Simulation summary

LaMgNi10 (No. 47)
functional: DFT-r2SCAN
μ_0M_s: 0.34 T
spin polarisation P(EF): -59 %

TiNi6Cu (No. 123)
functional: DFT-r2SCAN
μ_0M_s: 0.25 T
spin polarisation P(EF): -61 %

Ag6GeF12 (No. 148)
functional: DFT-r2SCAN
μ_0M_s: 0.084 T
spin polarisation P(EF): -100 %

MnNp3N6 (No. 36)
functional: DFT-r2SCAN
μ_0M_s: 0.86 T
spin polarisation P(EF): 100 %

MnPd8Zn2 (No. 71)
functional: DFT-r2SCAN
μ_0M_s: 0.34 T
spin polarisation P(EF): -17 %

La16Co5Ir3 (No. 8)
functional: DFT-r2SCAN
μ_0M_s: 0.029 T
spin polarisation P(EF): 11 %

RbNaPa2S5 (I4/mcm)
functional: r2SCAN+rVV10
μ_0M_s: 0.11 T
spin polarisation P(EF): 98 %

La2AcPuO8 (No. 10)
functional: DFT-r2SCAN
μ_0M_s: 0.064 T

K2Cr2US6 (No. 12)
functional: DFT-r2SCAN
μ_0M_s: 0.35 T

BaScGe (No. 129)
functional: r2SCAN+rVV10
μ_0M_s: 0.11 T
spin polarisation P(EF): 23 %

La4Al (C2/m)
functional: DFT-r2SCAN
μ_0M_s: 0.050 T
spin polarisation P(EF): -22 %

Ti3CrMn4 (No. 123)
functional: DFT-r2SCAN
μ_0M_s: 0.30 T
spin polarisation P(EF): -46 %

Y3Sc7Pt4 (No. 12)
functional: DFT-r2SCAN
μ_0M_s: 0.12 T
spin polarisation P(EF): 12 %

rhombohedral perovskite LaNiO3
functional: DFT-r2SCAN
μ_0M_s: 0.21 T
spin polarisation P(EF): 100 %

Sr5Pu3O12 (No. 38)
functional: r2SCAN+U
μ_0M_s: 0.37 T

CoNi14Ga (No. 38)
functional: DFT-r2SCAN
μ_0M_s: 0.74 T
spin polarisation P(EF): -68 %